Compound  Symmetry  Case  Theory  Result
KPS (K2S2O8)  P-1  (010) surface, outermost layer O, subsurface K, from the bulk band edges  DFT-r2SCAN  valence band maximum below the vacuum level 7.36 eV
Ba8 O16 Pb1 Sn7  P1  -  r²SCANh  calculated electronic band gap 2.35 eV
Er1 Ge1 Ir1  Pnma  -  DFT-r2SCAN  volume per atom 18.2 A^3/atom
D019 WCo3  P63/mmc  -3% uniaxial strain along [0001], other dimensions held  PET-OMat-S (machine-learned potential)  lowest Γ-point phonon frequency excluding acoustic modes (imaginary reported as negative) 111.0 cm-1
P-4m2 AlInAs2(100) [zincblende (110)] on R3m BaTiO3(11-20)  -  -  r²SCAN+rVV10  work of interfacial separation 1.56 J/m2; minimum interfacial distance 1.81 Å; interface dipole barrier 1.81 eV
Ga3 Hf1 Ni3 Zr2  Amm2  -  DFT-PBEsol  calculated electronic band gap 0.00 eV
C1 Ge1 La3  Pmc21  -  DFT-r2SCAN  avg. Im ε_inter for λ from 800 to 2500 nm 14
V2AuGa  P4/nmm  -  DFT-r2SCAN  main component Vzz of the EFG tensor at Ga -1.68 ×10²¹ V/m²; (Vxx − Vyy)/Vzz at the Ga site 0.00; absolute value of eQV_zz/h at the gallium nucleus 6.95 MHz; highest nuclear quadrupole resonance frequency of gallium 3.48 MHz
Ag1 Au4 Zn1  C2/m  -  DFT-r2SCAN  minimum Au–Zn interatomic distance 2.84 Å; minimum Ag–Au interatomic distance 2.85 Å
Nb1 S4 Sr1 Tl1  P21/m  -  r²SCAN+rVV10  convex hull distance ΔE_hull 27 meV per atom; atomisation energy per atom 4.68 eV atom⁻¹; calculated density 4.36 g/cm^3; SOC-corrected formation energy -1.319 eV atom⁻¹
As2 Mn1 Sr2  Cmc21  -  r²SCAN with spin–orbit coupling  magnetocrystalline anisotropy constant 0.048 MJ/m³; magnetic anisotropy energy (MAE) 0.041 meV per magnetic atom
Ca4 P4 Si1  P-43n  -  DFT-r2SCAN  convex hull distance ΔE_hull 0.0 meV per atom; atomisation energy per atom 4.18 eV atom⁻¹; calculated density 2.49 g/cm^3